Calculated properties

PBEsol gives GaPtCa2O6 (space group #148) a conventional cell volume (hexagonal axes, 30 atoms) of 336.4 Å³.
PBEsol gives Al4AsSb3 (space group Fmm2) a conventional cell volume of 883.0 Å³ and a number of formula units Z of 4.